First-principles data

Mn2Fe3Al3 in Pmmm | PBEsol+DMFT | long-time d-shell moment in the paramagnet (maximum over sites): 2.657 μB | max. d-shell μ_inst: 3.041 μB
LaPt2Zn3 in P6/mmm | r²SCAN | real part of the dielectric function at 633 nm: -9.2 | dielectric loss factor ε″ at 633 nm wavelength: 10
Ge1 S4 Si1 in I-4 | r²SCAN | 11 component of the elastic stiffness tensor in Voigt notation: 51.9 GPa | 12 component of the elastic stiffness tensor in Voigt notation: -1.4 GPa | 13 component of the elastic stiffness tensor in Voigt notation: 26.7 GPa | 33 component of the elastic stiffness tensor in Voigt notation: 49.3 GPa | 44 component of the elastic stiffness tensor in Voigt notation: 31.8 GPa | 66 component of the elastic stiffness tensor in Voigt notation: 14.6 GPa
Nb2Zn3Al in R-3m | r²SCAN | magnitude of the Zn quadrupole coupling constant: 8.58 MHz | position of the highest-frequency peak in the zinc NQR spectrum: 2.57 MHz | zz component of the Al electric-field-gradient tensor in its principal axis system: 1.27 ×10²¹ V/m² | η_Q(Al): 0.00 | magnitude of the Al quadrupole coupling constant: 4.51 MHz | position of the highest-frequency peak in the aluminum NQR spectrum: 1.35 MHz